First-principles data

CdGeCl4 (#12), on the lattice of CdGeBr4
functional: DD-PBE0
calculated band gap: 4.86 eV

lanthanum gold oxide LaAu2O4 (#15)
functional: r2SCAN meta-GGA
calculated band gap: 0.74 eV